formula & symmetry & system & method & remark & E$_{form}$ [eV/atom] \\
\hline
LiNa$_{3}$Te$_{2}$ & P$\bar{4}$m2 & - & DFT-LDA & - & -0.93 \\
Pr2OCl3 & C2/m & - & r²SCAN+rVV10 & - & -2.93 \\
MgTa$_{2}$O$_{6}$ (magnesium tantalate) & P4$_{2}$/mnm & - & HSEsol & - & -3.04 \\
RbCs$_{3}$C$_{4}$N$_{4}$ & Fmm2 & - & MACE-MPA-0 (machine-learned potential) & - & -0.33 \\
Mg2PtIn8 & P4/mmm & - & r²SCAN & - & -0.18 \\
BaS$_{3}$ (barium trisulfide) & P$\bar{4}$2$_{1}$m & - & r²SCAN & - & -1.28 \\
Au$_{2}$YSb & I4/mmm & - & r²SCAN & - & -0.66 \\
NbSnF$_{6}$ & P4$_{2}$/nmc & - & r²SCAN+rVV10 & - & -3.00 \\
Ge$_{2}$SnTe$_{4}$ & C2/m & - & HSE & doubtful: it includes the strain energy of another functional's geometry & -0.06 \\
C15H15BrO3 & P21 & - & r²SCAN+rVV10 & - & -0.17 \\
RbKO2 & Aem2 & 1 + 1 superlattice & WC & - & -1.28 \\
PbGe3 & P-4m2 & - & mBEEF & - & 0.16 \\